Calculated properties

Fe₂CoNi₂ (R-3m, #166); BEEF-vdW; density of states within about 0.2 eV of the Fermi level 1.089 states/eV per atom; spin polarisation near the Fermi level -71.46 %; largest spin moment on one atom 2.567 μB